Computed values

Nb<sub>2</sub>YK<sub>2</sub>CsO<sub>8</sub> [P-3]
functional: QSGW
smallest direct gap from quasiparticle self-consistent GW: 8.62 eV

calcium indium oxide [Pnma]
functional: r2SCAN
electron effective mass: 0.29 m_0

C<sub>16</sub>H<sub>16</sub>BrNO [P2<sub>1</sub>]
functional: r2SCAN+rVV10
number of 2p electrons per nitrogen atom in filled states: 3.7
mean energy of the filled nitrogen 2p states measured from the valence band edge: -6.02 eV
number of 4p electrons per bromine atom in filled states: 5.0
mean energy of the filled bromine 4p states measured from the valence band edge: -2.36 eV

CsCl-type GdCd [Pm-3m], (100) surface, ending in Cd over Gd
functional: r2SCAN
work function Φ: 3.83 eV

ZrHf<sub>2</sub>C<sub>2</sub> [R-3m]
functional: PBEsol with spin–orbit coupling
SC transition temperature (mu star = 0.10): 0.00 K
SC transition temperature (mu star = 0.16): 0.00 K

LiCm2RuO6 [P21/c]
functional: r2SCAN shifted to the HSE06 gap
refractive index extrapolated to infinite wavelength: 2.50
high-frequency relative permittivity: 6.27
index of refraction at 589 nm: 2.82
optical birefringence (λ → ∞): 0.097
optical anisotropy Δn (589 nm): 0.176
photon energy at which the direct absorption coefficient reaches 1 μm⁻¹: 2.43 eV

SnAlNb<sub>6</sub>(110) surface [Pm-3]
functional: r2SCAN
surface energy σ: 2.22 J/m^2

PbNa<sub>2</sub>GeBr<sub>6</sub> [R3]
functional: r2SCAN+rVV10
electron effective mass: 0.79 m_0

Si2Se [Cmcm]
functional: r2SCAN+rVV10
remark: without scattering by electrons
a-axis lattice thermal conductivity at 300 K (r2SCAN, phonon BTE): 26.85 W m-1 K-1
b-axis lattice thermal conductivity at 300 K from the Boltzmann transport equation with r2SCAN: 2.06 W m-1 K-1
lattice thermal conductivity along [001] at 300 K obtained by solving the BTE with r2SCAN force constants: 31.99 W m-1 K-1
isotopically pure average lattice thermal conductivity at 300 K (r2SCAN, BTE): 22.00 W m-1 K-1
r2SCAN-BTE phonon thermal conductivity at 300 K, maximised over all directions: 31.99 W m-1 K-1

BiSnK<sub>2</sub>(110) surface [Pbcm], K-terminated, with K and K beneath
functional: r2SCAN+rVV10
work function Φ: 1.86 eV

Er<sub>3</sub>Si<sub>5</sub> contact to Si(001), with C segregation
functional: r2SCAN with HSE06 band edges
remark: this method failed its lab check; 4f levels left out
E<sub>c</sub> − E<sub>F</sub> at the interface: 0.23 eV
E<sub>F</sub> − E<sub>v</sub> at the interface: 0.89 eV

YB<sub>12</sub> contact to α-Ga<sub>2</sub>O<sub>3</sub>(0001)
functional: r2SCAN with HSE06 band edges
remark: this method failed its lab check
E<sub>c</sub> − E<sub>F</sub> at the interface: 0.72 eV
E<sub>F</sub> − E<sub>v</sub> at the interface: 3.90 eV